Calculated properties

According to PET-OMAD-S (machine-learned potential), Cd1 Mg2 Se5 Zn2 in No. 119 has a unit cell volume of 499.2 Å³ and a number of formula units Z of 2.
At the DFT-LDA level, Al1 Ca1 Ga1 Sr1 in No. 216 shows a unit cell volume of 407.6 Å³, a number of formula units Z of 4 and a volume per atom of 25.48 Å³.
According to DFT-LDA, Ge4 Se3 Te1 in No. 65 has a unit cell volume (16 atoms) of 353.6 Å³ and a volume per atom of 22.10 Å³.
At the PET-OMAD-S (machine-learned potential) level, TiFeCoAl in F-43m shows a unit cell volume of 188.8 Å³ and a number of formula units Z of 4.